Calculated properties

With PBE, we obtain for CuAu-ordered Ga0.5Al0.5N a computed E_g^dir of 2.848 eV.
Calculations on Ba3(BO3)As in P6_3/mmc with r²SCAN with independent particles and HSE06's gap, where absorption reaches 1 per μm (remark: by direct transitions alone, 0.33 eV above the indirect gap) yield a threshold energy hν for an absorption coefficient of 1 per micron of 2.62 eV.
Calculations on α-zirconium in P6_3/mmc (external pressure of 6 GPa) with optB86b-vdW yield a min. optical phonon freq. at Γ (imag. as negative) of 62.03 cm^-1.
Calculations on a substitutional S impurity at the As site (SAs) in ordered Al0.75In0.25As in P-43m (1 out of 16) with PBE yield a lattice parameter along the a axis of 5.838 Å, a ⟨d_NN⟩ (dopant site, 4-fold coordination) of 2.533 Å and a volume change per atom of -0.042 %.
Calculations on the NV defect in diamond (charge state −1, back Si) with VASP (PBE) yield an axial zero-field splitting (ZFS) constant D of 2692 MHz, an isotropic hyperfine coupling of ¹³C at C1 of 103 MHz and a dipolar coupling constant b for ¹³C on site C1 of 23.9 MHz.
Calculations on a sheet of As6SSe4Te4 (on the lattice of Sb6SSe4Te4) with PBEsol (remark: doubtful: a control may not isolate what it is meant to, or may not be quite as described) yield an electron effective mass m* of 0.18 m_0.
Calculations on the Li-Ba-Cd-Bi compound LiBa2Cd2Bi4 in Cmce with r²SCAN+rVV10 yield a ρ_calc of 8.06 g/cm3, a formation energy ΔE_cp relative to the most competing phases of 39 meV atom⁻¹, a cohesive energy E_c of 2.76 eV/atom and a N(E_F) of 0.55 per eV per atom.
With r²SCAN+rVV10, we obtain for TlPb2ScS4 in Cmmm a formation energy from the elements of -1.11 eV/atom.